Computed values

| Compound | Space group | Method | Absorption of a small sphere in water (400 to 700 nm) [μm²/μm³] | Absorption of a small sphere in water (700 to 1350 nm) [μm²/μm³] |
|---|---|---|---|---|
| tetragonal SrLaZn2 intermetallic | P4/mmm | r²SCAN | 29 | 6.0 |